DFT results

4H-SnS2 (P63mc, No. 186) was studied in PBE+D3(BJ), where its conventional cell volume (Z = 2) equals 135.8 Å³.

NaAlNpO5 (C2/c, No. 15) was studied in r2SCAN+U, where its unit cell volume (32 atoms) equals 444.5 Å³.

CoPd5HfGe4 (Amm2, No. 38) was studied in HISS, where its cell volume V (Z = 2) equals 332.2 Å³ and its volume per atom equals 15.10 Å³.

LBO (LiB3O5) was studied in vdW-DF3-opt2, where its unit cell volume (36 atoms) equals 320.8 Å³.

MnGe (P6/mmm, No. 191) was studied in r2SCAN, where its cell volume V (Z = 3) equals 91.25 Å³.

Within HISS, Ga2Al4N5As (Cm) is found to have a volume of the conventional unit cell of 290.3 Å³ and a number of formula units Z of 2.

YTaN2O (Ima2, No. 46) was studied in vdW-DF2, where its cell volume equals 265.3 Å³ and its number of atoms in the cell equals 20.

rutile GeO2 was studied in LDA, where its unit cell volume (Z = 2) equals 55.13 Å³.

Ba3Au2Cd2As4 (P-3m1, No. 164) was studied in PBEsol, where its unit cell volume (11 atoms) equals 292.3 Å³ and its volume per atom equals 26.57 Å³.

Within PET-OMAD-S (machine-learned potential), Ca3Al2In4 (C2/m, No. 12) is found to have a volume of the unit cell of 439.6 Å³, a number of atoms in the cell of 18 and a volume per atom of 24.42 Å³.

Within rVV10, SiBr4 (I-42m, No. 121) is found to have a cell volume V (10 atoms) of 326.6 Å³.

SrCa2F6 (P-31m) was studied in WC, where its cell volume equals 150.1 Å³, its number of atoms in the cell equals 9 and its volume per atom equals 16.68 Å³.

TaInO2 (P-6m2) was studied in r2SCAN+rVV10, where its cell volume equals 54.14 Å³, its number of formula units Z equals 1 and its volume per atom equals 13.54 Å³.

Pb2Sn2SeTe3 (R-3m, No. 166) was studied in PET-OMat-S (machine-learned potential), where its conventional cell volume (hexagonal axes) equals 786.4 Å³ and its number of formula units Z equals 3.

Within r2SCAN, La3MoC3 (P63/m) is found to have a unit cell volume (Z = 2) of 301.7 Å³.

cubic perovskite RbCoF3 was studied in revTPSS, where its conventional cell volume equals 70.80 Å³ and its number of atoms in the cell equals 5.